DFT results

Calculations on V3NiCo4Si4 [Pm] with DFT-r2SCAN (remark: doubtful) yield an energy of formation of -0.48 eV per atom.
With optB86b-vdW, we obtain for Ge1 Mo2 Te5 [R3m, rhombohedral] an energy of formation of -0.15 eV per atom.
Calculations on monoclinic yttrium niobate with HSEsol yield an energy of formation of -3.39 eV per atom.
With r²SCAN+U, we obtain for Cd1 Fe1 Np1 O6 [P42nm, tetragonal] an energy of formation of -2.10 eV per atom.